| formula | space group | method | remark | result |
|---|---|---|---|---|
| hexagonal NaCuGa2O4 | P-6m2, No. 187 | r²SCAN | - | unit cell volume (Z = 1) 92.32 Å³ |
| triclinic BTeS | P-1, No. 2 | PET-MAD-S 1.6+D3(BJ) (machine-learned potential) | - | unit cell volume 159.2 Å³; number of formula units Z 2 |
| trigonal Ca3Ni2Cu2As4 | P-3m1, No. 164 | r²SCAN | - | unit-cell volume (Z = 1) 209.0 Å³ |
| SiP | P-3m1 | r2SCAN+D3(BJ) | - | volume of the unit cell 81.67 Å³; number of atoms in the cell 4 |
| orthorhombic Sr3Ca4 | Immm, No. 71 | r²SCAN | - | unit cell volume (Z = 2) 681.1 Å³; volume per atom 48.65 Å³ |
| tetragonal YScAl2N4 | I-4m2, No. 119 | GGA-PBEsol | - | unit cell volume 173.7 Å³; number of atoms in the cell 16 |
| tetragonal CHN | - | MACE-MPA-0+D3(BJ) (machine-learned potential) | doubtful: it relaxed to a cell whose proportions differ from the given one's by over 8% | cell volume V 67.83 Å³; number of atoms in the cell 6 |
| monoclinic Ga4Se3Te3 | C2, No. 5 | GGA-PBEsol | - | cell volume 554.4 Å³; number of formula units Z 2 |